Calculations on the (001) surface plane of In$_{4}$Sr (C2/m) (outermost layer Sr, subsurface In) with r²SCAN yield a work function of 2.85 eV.
With r²SCAN, we obtain for Cd$_{2}$TlK$_{2}$F$_{7}$ (I4/mmm) a distance to the next valence band of 0.00 eV.
Calculations on P63/mmc Hf2S(10-12) on P2/c MgWO4(11-1) with r²SCAN+rVV10 with HSE06 band edges (remark: this method failed a lab check: a barrier's change between two metals on one substrate) yield an electron barrier of 0.24 eV and a hole barrier of 4.57 eV.
With GGA-PBEsol, we obtain for In4P3As (P3m1) a lowest optical phonon at the zone centre (negative if imaginary) of 37.74 cm⁻¹, a mean lattice thermal conductivity at 300 K of 29.51 W/(m K), a lattice thermal conductivity across the c axis at 300 K of 30.54 W/(m K), a lattice thermal conductivity along the c axis at 300 K of 27.46 W/(m K) and a mean lattice thermal conductivity at 300 K with a single isotope of each element of 29.62 W/(m K).
With r²SCAN, we obtain for TlSbF$_{6}$ (R-3) an electron effective mass of 1.00 m_e.
Calculations on cadmium(0001) on ζ-Fe2N-type dimolybdenum carbide (110) with r²SCAN+rVV10 yield a work of separation of 2.45 J/m², a work of adhesion (at most twice the metal's surface energy) of 0.92 J/m², a contact angle of 0 degrees and a spacing of 1.94 Å.
With HSE, we obtain for PbIrNb (F-43m) a volume of 20.4 Å³/atom.
With LDA, we obtain for Zn$_{2}$Cu$_{4}$MnMg (P4/mmm) (+3% biaxial strain in the (100) plane) a calculated band gap of 0.00 eV.
With GGA-PBEsol, we obtain for NiCo$_{3}$Fe$_{3}$ (I4mm) (-2.4% biaxial strain in the (110) plane) a magnetic moment of 1.78 μB/atom.
With r²SCAN, we obtain for Ca5Ge2Si (I4/mcm) a states at the Fermi level per eV per atom of its element (Ca 3d) of 0.14, a states at the Fermi level per eV per atom of its element (Ge 4s) of 0.001, a states at the Fermi level per eV per atom of its element (Ge 4p) of 0.34 and a states at the Fermi level per eV per atom of its element (Si 3p) of 0.24.
With r²SCAN, we obtain for Ba3SrO4 (Cmmm) (remark: without LO-TO splitting) a highest zone-center phonon of 417 cm-1.
With r²SCAN, we obtain for ZnMg$_{2}$S$_{3}$ (Fdd2) a density-of-states mass of the electrons of 0.26 mₑ, a density-of-states mass of the holes of 3.90 mₑ, an electrons' least distance to the next band, among the states near their edge of 0.40 eV, an electron mass in the lightest direction of 0.26 mₑ, an electron mass in the heaviest direction of 0.27 mₑ and a distance from the electrons' edge to the other spin's of 0.00 eV.
Calculations on La2AgGa3 (P3m1) with r²SCAN yield a plasma frequency of 1.59 eV, a rms Fermi velocity of 3.54 ×10⁵ m/s, a resistivity times mean free path of 74.6 ×10⁻¹⁶ Ω m², a lowest plasma frequency of 1.22 eV, a highest plasma frequency of 1.75 eV and a resistivity times mean free path along best axis of 63.3 ×10⁻¹⁶ Ω m².
With r²SCAN+U, we obtain for Mg5NiO6 (C2/m) (at 300 K) a lattice thermal conductivity of 27 W/(m K), an isotopically pure lattice thermal conductivity of 28 W/(m K), a lattice thermal conductivity in 100 nm grains of 14 W/(m K), a lattice thermal diffusivity of 8.0 mm²/s, an isochoric heat capacity of 3.34 MJ/(m³ K) and a heat capacity weighted anharmonic linewidth percent of frequency of 0.82.
Calculations on Ir$_{3}$Si (Cmcm) with r²SCAN yield a volume of 14.6 Å³/atom.
With r²SCAN, we obtain for Au$_{2}$IrMg$_{8}$ (C2/m) a unscreened plasma energy of free electrons of 5.48 eV, a least unscreened plasma energy over polarisations of 4.58 eV, a lowest plasmon of 11.22 eV, a plasmonic quality −ε1/ε2 at 633 nm of 0.69, a sunlight absorbed by an opaque piece of 27 % and a daylight through a 10 nm film of 27 %.
Calculations on mobile electrons in ThSiS (I4/mmm) with r²SCAN + SOC (remark: The undoped crystal's own electrons and holes change the coefficient by 10 μV/K or more up to 10²¹ per cm³ at 300 K, up to 10²¹ at 600 K and up to 10²¹ at 900 K, and the second set's often at heavier doping and lower temperature too. Those values, of which some even have their sign reversed, hang on the overlap, and on giving electrons and holes the same relaxation time. r2SCAN can close a real gap. HSE06 gives these bands no gap) yield a Seebeck coefficient at 300 K (doping 1e+18 per cm³) of 51 μV/K, a Seebeck coefficient at 300 K (doping 1e+19 per cm³) of 51 μV/K, a Seebeck coefficient at 300 K (doping 1e+20 per cm³) of 52 μV/K and a Seebeck coefficient at 300 K (doping 1e+21 per cm³) of -56 μV/K.
Calculations on SO$_{2}$ (P2$_{1}$2$_{1}$2$_{1}$) (+4.5% shear strain between [001] and [010]) with PET-MAD-S 1.6+D3(BJ) (machine-learned potential) yield an energy relative to the unstrained cell of 1.104 meV/atom and a shear stress of 0.441 GPa.
With r²SCAN, we obtain for Mg2Ir2Si (Immm) (remark: metallic, and in good metals electrons carry most of the heat) a bulk over shear modulus of 2.34, a longitudinal sound speed of 4.84 km/s, a transverse sound speed of 2.52 km/s, a mean sound speed of 2.82 km/s, a Debye temperature of 330 K and a minimum lattice thermal conductivity of 0.85 W/(m K).
Calculations on SnAu$_{2}$Mg$_{8}$ (Cm) with r²SCAN yield an electrons per atom (filled shells, Au 5d) of 9.8, a band centre from the Fermi level (filled shells, Au 5d) of -5.24 eV, an electrons per atom (filled shells, Sn 5s) of 1.8, a band centre from the Fermi level (filled shells, Sn 5s) of -7.93 eV, an electrons per atom (filled shells, Sn 5p) of 4.5 and a band centre from the Fermi level (filled shells, Sn 5p) of -2.95 eV.
With r²SCAN+rVV10, we obtain for CuP4S3Br (P-1) an energy above hull of 0.0 meV/atom, a cohesive energy of 3.48 eV/atom and a density of 2.87 g/cm³.
Calculations on ZrBa$_{2}$S$_{4}$ (I4/mmm) (on the r2SCAN+rVV10 structure) with LC-ωPBE yield a calculated band gap of 5.98 eV.
Calculations on a random solid solution of Y$_{0.625}$Gd$_{0.375}$NbO$_{4}$ (C2/c) with r²SCAN yield an interaction parameter of 0.017 eV per shared site, a density of 6.03 g/cm³ and a volume above Vegard's law of 0.0 %.
With vdW-DF, we obtain for AuCuNiSr (Pc) (2 + 2 superlattice) a calculated band gap of 0.00 eV.
Calculations on CaY4Se7 (Cm) with PBEsol+U yield a calculated smallest direct gap of 1.143 eV.
Calculations on Pt$_{5}$Pa (F-43m) with r²SCAN yield a colour CIELAB (L*) of 83, a colour CIELAB (a*) of 2, a colour CIELAB (b*) of 1 and a colour CIELAB (C*) of 2.
Calculations on HgAs$_{2}$ (C2/m) with r²SCAN+rVV10 yield an elastic constant (C46) of -5.3 GPa.
With r²SCAN+rVV10, we obtain for Pm-3m FeRh(111) on R-3m Sb2Te2Se(0001) (remark: this method failed a lab check: work of separation) a work of separation of 1.72 J/m².
With r²SCAN+U, we obtain for VPO$_{4}$ (Pnma) (remark: without LO-TO splitting) a highest zone-center phonon of 1258 cm-1.
With r²SCAN+rVV10, we obtain for Eu$_{4}$P$_{2}$I$_{3}$ (P-3m1) a plasma frequency of 0.84 eV, a rms Fermi velocity of 0.85 ×10⁵ m/s, a resistivity times mean free path of 65.7 ×10⁻¹⁶ Ω m², a lowest plasma frequency of 0.13 eV, a highest plasma frequency of 1.02 eV and a resistivity times mean free path along best axis of 44.5 ×10⁻¹⁶ Ω m².
Calculations on V$_{Zr}$-mediated Ru$_{Zr}$ diffusion in rocksalt ZrN (Fm-3m) with r²SCAN (remark: The lowest form has the vacancy as far from the guest as the definition allows, so they may repel, and be kept together only by the definition) yield a migration barrier (in all three dimensions) of 2.71 eV.
With HSE, we obtain for the (V$_{Ca}$–V$_{Ca}$) defect complex in cubic CaF$_{2}$ (remark: the host may rearrange around v_Ca–v_Ca(0); the host may rearrange around v_Ca–v_Ca(-1)) a transition level above valence band (0/-1) of 1.55 eV and a transition level below conduction band (0/-1) of 7.90 eV.